Computed values

Formula & Space group & Case & Functional & Result \\
\hline
tetragonal AgSb2F11 & #140 & recoil-free γ-ray resonance absorption by antimony-121 & DFT-r2SCAN & isomer shift against InSb (Sb) 9.55 mm/s; quadrupole coupling (Sb) -4.79 mm/s; field gradient Vzz (Sb) 10.9 ×10²¹ V/m²; field gradient's asymmetry (Sb) 0.03 \\
trigonal AgIrSbO6 & #163 & recoil-free γ-ray resonance absorption by antimony-121 & DFT-r2SCAN & isomer shift against InSb (Sb) 6.01 mm/s; quadrupole coupling (Sb) -2.85 mm/s; field gradient Vzz (Sb) 6.50 ×10²¹ V/m²; field gradient's asymmetry (Sb) 0.12 \\
monoclinic PrSbO4 & #14 & recoil-free γ-ray resonance absorption by antimony-121 & DFT-r2SCAN & isomer shift against InSb (Sb) 7.97 mm/s; quadrupole coupling (Sb) 2.04 mm/s; field gradient Vzz (Sb) -4.65 ×10²¹ V/m²; field gradient's asymmetry (Sb) 0.83 \\
wittichenite-type Cu3SbS3 & - & recoil-free γ-ray resonance absorption by antimony-121 & DFT-r2SCAN & isomer shift against InSb (Sb) -4.65 mm/s; quadrupole coupling (Sb) 10.91 mm/s; field gradient Vzz (Sb) -24.9 ×10²¹ V/m²; field gradient's asymmetry (Sb) 0.08 \\
triclinic Sr2FeSbO6 & #2 & recoil-free γ-ray resonance absorption by antimony-121 & DFT-r2SCAN & isomer shift against InSb (Sb) 8.13 mm/s; quadrupole coupling (Sb) -0.25 mm/s; field gradient Vzz (Sb) 0.57 ×10²¹ V/m²; field gradient's asymmetry (Sb) 0.36 \\
monoclinic IrBiSb & #14 & recoil-free γ-ray resonance absorption by antimony-121 & DFT-r2SCAN & isomer shift against InSb (Sb) 0.29 mm/s; quadrupole coupling (Sb) 7.68 mm/s; field gradient Vzz (Sb) -17.5 ×10²¹ V/m²; field gradient's asymmetry (Sb) 0.51 \\
monoclinic VSbSe & #12 & recoil-free γ-ray resonance absorption by antimony-121 & r2SCAN+rVV10 & isomer shift against InSb (Sb) -1.81 mm/s; quadrupole coupling (Sb) 15.65 mm/s; field gradient Vzz (Sb) -35.7 ×10²¹ V/m²; field gradient's asymmetry (Sb) 0.12 \\
cubic NbSb & #198 & recoil-free γ-ray resonance absorption by antimony-121 & DFT-r2SCAN & isomer shift against InSb (Sb) 1.35 mm/s; quadrupole coupling (Sb) 3.82 mm/s; field gradient Vzz (Sb) -8.71 ×10²¹ V/m²; field gradient's asymmetry (Sb) 0.00 \\
orthorhombic HfNb2Sb & #63 & recoil-free γ-ray resonance absorption by antimony-121 & DFT-r2SCAN & isomer shift against InSb (Sb) 2.52 mm/s; quadrupole coupling (Sb) 0.95 mm/s; field gradient Vzz (Sb) -2.16 ×10²¹ V/m²; field gradient's asymmetry (Sb) 0.89 \\
tetragonal GaSn2Sb & #122 & recoil-free γ-ray resonance absorption by antimony-121 & r2SCAN+rVV10 & isomer shift against InSb (Sb) -0.08 mm/s; quadrupole coupling (Sb) 0.04 mm/s; field gradient Vzz (Sb) -0.094 ×10²¹ V/m²; field gradient's asymmetry (Sb) 0.00 \\
K2LiGaSb2 & Ibam & 121Sb Mössbauer spectrum & r2SCAN+rVV10 & isomer shift against InSb (Sb) 0.78 mm/s; quadrupole coupling (Sb) 9.88 mm/s; field gradient Vzz (Sb) -22.5 ×10²¹ V/m²; field gradient's asymmetry (Sb) 0.15 \\
pyrochlore AgSbO3 & - & recoil-free γ-ray resonance absorption by antimony-121 & DFT-r2SCAN & isomer shift against InSb (Sb) 8.78 mm/s; quadrupole coupling (Sb) 0.36 mm/s; field gradient Vzz (Sb) -0.83 ×10²¹ V/m²; field gradient's asymmetry (Sb) 0.00 \\
hexagonal Tb6FeSb2 & #189 & recoil-free γ-ray resonance absorption by antimony-121 & r2SCAN+rVV10 & isomer shift against InSb (Sb) 1.73 mm/s; quadrupole coupling (Sb) 0.88 mm/s; field gradient Vzz (Sb) -2.01 ×10²¹ V/m²; field gradient's asymmetry (Sb) 0.00 \\
tetragonal KMnSb & #129 & recoil-free γ-ray resonance absorption by antimony-121 & r2SCAN+rVV10 & isomer shift against InSb (Sb) 1.39 mm/s; quadrupole coupling (Sb) 0.16 mm/s; field gradient Vzz (Sb) -0.37 ×10²¹ V/m²; field gradient's asymmetry (Sb) 0.00 \\
orthorhombic Ba2ZnBiSb & #36 & recoil-free γ-ray resonance absorption by antimony-121 & r2SCAN+rVV10 & isomer shift against InSb (Sb) 0.76 mm/s; quadrupole coupling (Sb) 9.37 mm/s; field gradient Vzz (Sb) 21.4 ×10²¹ V/m²; field gradient's asymmetry (Sb) 0.97 \\
rhombohedral MnSbF2 & #166 & recoil-free γ-ray resonance absorption by antimony-121 & r2SCAN+rVV10 & isomer shift against InSb (Sb) -4.09 mm/s \\